formula, space group, system, functional, result
(11-20)-oriented VMo2CrN4 surface, #187, film thickness 5.5 Å, hybrid DFT (HSE06), density of states within about 0.2 eV of the Fermi energy 0.350 states/eV per atom
Sr5Bi3H, #140, -, r2SCAN+rVV10, mean atomic volume 34 Å³ per atom
LiTl2InCl6, #225, -, r2SCAN+rVV10, E(VB) − E(VB−1) 0.00 eV
Cd2Sn2SbP3, C2, "C on P's site, site 2b at 0 0.77 0.5, in the growth that favours it most", r2SCAN+rVV10 with HSE06 band edges, "formation energy (charge 0, Fermi level at VBM) 3.07 eV; formation energy (charge -1, Fermi level at VBM) 3.10 eV"
CoRh4ZnGa2, P4/mmm, -, r2SCAN + spin-orbit coupling, spin magnetization μ₀M 0.36 T
C17H15AsO4, #1, -, r2SCAN+D3(BJ), mean atomic volume 9 Å³ per atom
LiCdPS4, #82, with the lattice vectors of LiCdPSe4, hybrid DFT (HSE06), calculated smallest valence-to-conduction band gap at the same k-point 4.097 eV
(001)-oriented Hf2CoNi6 surface, #12, film thickness 11.9 Å, optPBE-vdW, net magnetic moment μ 0.1 Bohr magnetons per atom
MoSeS, #164, "N replacing Se (N_Se), in the growth regime where the defect forms most readily", r2SCAN+rVV10 with HSE06 band edges, "formation energy (charge 0, Fermi level at VBM) 1.44 eV; formation energy (charge -1, Fermi level at VBM) 1.62 eV"
Sr2Te3O8, #15, -, r2SCAN + spin-orbit coupling, spin-splitting energy ΔE (VB) 0.00 meV; coefficient α of the SOC-induced valence-band spin splitting 0.00 eV Å; spin-splitting energy ΔE (CB) 0.00 meV; conduction-band spin-splitting coefficient α 0.00 eV Å
Pmn21 Cu3AsS4(110) on Ibam SiSe2(100), -, -, r2SCAN+rVV10, separation work 0.32 J m⁻²; closest atomic contact across the interface 2.57 angstrom; dipole-induced potential shift at the interface 0.41 eV
CsNiS, C2/m, -, r2SCAN+rVV10, λ at the reflectance dip 640 nm; reflectance at the dip minimum 12 %